First-principles data

- amorphous InGaZnO4, C-on-Zn substitution (C_Zn), site-averaged: HSE06 hybrid DFT (remark: this method missed its lab check; a learned potential made the glass; only 3 of 6 sites gave a value) unrelaxed charge transition level from E_VBM, 0 → +1 in the 0 geometry 0.17 eV, vertical trap depth below the conduction band edge for q = 0 → +1 2.55 eV
- amorphous Hf2Si2N2O5, Sn-on-Si substitution (Sn_Si), site-averaged: HSE06 hybrid DFT (remark: this method missed its lab check in oxides; a learned potential made the glass; only 1 of 6 sites gave a value) unrelaxed charge transition level from E_VBM, +1 → 0 in the +1 geometry 1.58 eV, vertical trap depth below the conduction band edge for q = +1 → 0 2.59 eV, unrelaxed charge transition level from E_VBM, 0 → -1 in the 0 geometry 3.86 eV, vertical trap depth below the conduction band edge for q = 0 → -1 0.77 eV
- amorphous Al2MgO4, O vacancy (V_O), site-averaged: HSE06 hybrid DFT (remark: this method missed its lab check; a learned potential made the glass) unrelaxed charge transition level from E_VBM, +1 → +2 in the +1 geometry 1.39 eV, vertical trap depth below the conduction band edge for q = +1 → +2 3.78 eV, unrelaxed charge transition level from E_VBM, +1 → 0 in the +1 geometry 5.00 eV, vertical trap depth below the conduction band edge for q = +1 → 0 0.18 eV, unrelaxed charge transition level from E_VBM, 0 → +1 in the 0 geometry 1.57 eV, vertical trap depth below the conduction band edge for q = 0 → +1 3.60 eV
- amorphous SiO2, S-on-Si substitution (S_Si), site-averaged: HSE06 hybrid DFT (remark: this method missed its lab check; a learned potential made the glass; HSE06 spreads holes too much in silica; only 1 of 6 sites gave a value) unrelaxed charge transition level from E_VBM, +2 → +1 in the +2 geometry 6.07 eV, vertical trap depth below the conduction band edge for q = +2 → +1 1.41 eV, unrelaxed charge transition level from E_VBM, 0 → -1 in the 0 geometry 8.20 eV, vertical trap depth below the conduction band edge for q = 0 → -1 -0.69 eV
- amorphous Si3N4, Li on Si's site, mean over sites: HSE06 hybrid DFT (remark: this method missed its lab check in oxides; a learned potential made the glass) unrelaxed charge transition level from E_VBM, -2 → -3 in the -2 geometry 3.67 eV, vertical trap depth below the conduction band edge for q = -2 → -3 0.54 eV, unrelaxed charge transition level from E_VBM, -3 → -2 in the -3 geometry 1.66 eV, vertical trap depth below the conduction band edge for q = -3 → -2 2.50 eV
- amorphous Al2SiO5, Cu at an interstitial site (Cu_i), site-averaged: HSE06 hybrid DFT (remark: this method missed its lab check; a learned potential made the glass; HSE06 spreads holes too much in silica; often inside a band) unrelaxed charge transition level from E_VBM, +1 → +2 in the +1 geometry -0.43 eV, vertical trap depth below the conduction band edge for q = +1 → +2 6.17 eV
- amorphous HfO2, vanadium-on-Hf substitution, site-averaged: HSE06 hybrid DFT (remark: this method missed its lab check; a learned potential made the glass; often inside a band) unrelaxed charge transition level from E_VBM, -1 → -2 in the -1 geometry 5.58 eV, vertical trap depth below the conduction band edge for q = -1 → -2 0.04 eV
- amorphous La2O3, Au-on-La substitution (Au_La), site-averaged: HSE06 hybrid DFT (remark: this method missed its lab check; a learned potential made the glass) unrelaxed charge transition level from E_VBM, +1 → 0 in the +1 geometry 2.08 eV, vertical trap depth below the conduction band edge for q = +1 → 0 2.68 eV, unrelaxed charge transition level from E_VBM, 0 → -1 in the 0 geometry 4.21 eV, vertical trap depth below the conduction band edge for q = 0 → -1 0.53 eV, unrelaxed charge transition level from E_VBM, -1 → 0 in the -1 geometry 0.32 eV, vertical trap depth below the conduction band edge for q = -1 → 0 4.45 eV